Calculated properties

| Compound | Symmetry | Method | Result |
|---|---|---|---|
| Sn<sub>2</sub>CdSe<sub>3</sub> | I4/mmm, No. 139 | r2SCAN meta-GGA | cell volume (Z = 2) 313.1 Å³; volume per atom 26.09 Å³ |
| RhRbSe<sub>2</sub> | R-3m, No. 166 | r2SCAN meta-GGA | cell volume (hexagonal axes) 289.4 Å³; number of atoms in the cell 12 |